Simulation summary

According to diffusion Monte Carlo on cohesion (with LDA's fixed nodes, against r2SCAN), rhombohedral SrSiF6 in R-3m, rhombohedral has a DMC correction to the cohesive energy of 0.02 eV/atom.